First-principles data

PET-OMat-S (machine-learned potential) predicts that LaLu3As4 [Cmmm] has a unit-cell volume of 397.2 Å³, a number of formula units Z of 2 and a volume per atom of 24.83 Å³. r2SCAN+rVV10 predicts that C₁₀H₁₄GeN₆O₄ [C2/c] has a unit-cell volume of 1383 Å³ and a number of atoms in the cell of 140. MACE-MPA-0 (machine-learned potential) predicts that gadolinium orthogallate [Pm3̄m] has a unit-cell volume (Z = 1) of 57.34 Å³. vdW-DF-C09 gives cubic titanium(IV) oxide [Fm3̄m] a unit-cell volume of 109.8 Å³ and a number of atoms in the cell of 12. DFT-r2SCAN gives Sr₂ScNbO₆ [Fm3̄m] a unit-cell volume of 532.6 Å³, a number of formula units Z of 4 and a volume per atom of 13.31 Å³. DFT-r2SCAN gives InSn₄Bi [C2/m] a unit-cell volume (Z = 2) of 340.6 Å³. MACE-MPA-0 (machine-learned potential) predicts that gadolinium copper oxide [I4/mmm] has a unit-cell volume (14 atoms) of 182.2 Å³. DFT-PBEsol predicts that In₃AlSb₄ [Pmm2] has a unit-cell volume (8 atoms) of 265.3 Å³. DFT-r2SCAN predicts that Ca3C3Se [P1] has a unit-cell volume (7 atoms) of 127.2 Å³ and a volume per atom of 18.17 Å³. mBEEF gives V₂CSn MAX phase [P6₃/mmc] a unit-cell volume of 106.1 Å³, a number of atoms in the cell of 8 and a volume per atom of 13.26 Å³. GFN1-xTB (tight binding) gives Al₅InGa₂P₆As₂ [P1] a unit-cell volume of 356.1 Å³ and a number of atoms in the cell of 16. DFT-PBEsol gives Sn2SeTe [R-3m] a unit-cell volume (hexagonal axes, 12 atoms) of 341.4 Å³. r2SCAN-L gives Ir₂CoAl₃ [P4/mmm] a unit-cell volume of 77.40 Å³ and a number of atoms in the cell of 6. r2SCANh gives LiBaTaSe₄ [I222] a unit-cell volume of 425.9 Å³, a number of atoms in the cell of 14 and a volume per atom of 30.42 Å³. SevenNet-l3i5 (machine-learned potential) gives Tl₂PdF₃Br [Amm2] a unit-cell volume (Z = 2) of 336.1 Å³ and a volume per atom of 24.01 Å³. r2SCAN+rVV10 gives Sn₂Hg₂STe₂Se [Pm] a unit-cell volume (8 atoms) of 216.2 Å³. mBEEF gives calcium hafnium oxide [Cmcm] a unit-cell volume (Z = 4) of 249.5 Å³. PET-OMat-S (machine-learned potential) predicts that rock-salt cadmium monoxide has a unit-cell volume of 109.5 Å³ and a number of formula units Z of 4. DFT-PBEsol gives HfZr₂Cu [P4/mmm] a unit-cell volume (4 atoms) of 77.27 Å³. DFT-r2SCAN predicts that CoPd₂Pt₂ [R3̄m] has a unit-cell volume (hexagonal axes, 15 atoms) of 216.4 Å³. r2SCAN+U+rVV10 gives MnICl₃ [P2₁/c] a unit-cell volume of 547.6 Å³, a number of atoms in the cell of 20 and a volume per atom of 27.38 Å³. DFT-r2SCAN gives Li3Pd4Pb [I4/mmm] a unit-cell volume (Z = 2) of 242.9 Å³ and a volume per atom of 15.18 Å³. PET-OMat-S+D3(BJ) (machine-learned potential) gives GaO [Immm] a unit-cell volume of 109.7 Å³, a number of formula units Z of 4 and a volume per atom of 13.71 Å³. SevenNet-l3i5 (machine-learned potential) gives SrFBr [P6₃/mmc] a unit-cell volume of 142.9 Å³ and a number of formula units Z of 2. DFT-PBEsol predicts that β-dibarium titanate has a unit-cell volume of 485.0 Å³ and a number of formula units Z of 4. DFT-PBEsol predicts that Ti₂FeIr₂CuGa₂ [I4̄] has a unit-cell volume of 429.0 Å³, a number of formula units Z of 4 and a volume per atom of 13.41 Å³. DFT-PBE gives polar orthorhombic hafnium(IV) oxide [Pca2₁] a unit-cell volume of 135.1 Å³, a number of formula units Z of 4 and a volume per atom of 11.25 Å³. DFT-PBE gives 14H-carborundum [P3m1] a unit-cell volume (Z = 14) of 293.9 Å³. DFT-PBEsol gives yttrium sulfofluoride [C2/m] a unit-cell volume of 226.7 Å³ and a number of atoms in the cell of 12. DFT-PBEsol gives MnFe₂Zn [P4/mmm] a unit-cell volume of 44.21 Å³ and a number of formula units Z of 1. PET-OMat-S (machine-learned potential) predicts that Y₄CuZnGa₂ [R3̄m] has a unit-cell volume (hexagonal axes, 24 atoms) of 539.0 Å³. DFT-r2SCAN gives W₂Rh₃Zn [P4/mmm] a unit-cell volume (6 atoms) of 85.25 Å³ and a volume per atom of 14.21 Å³.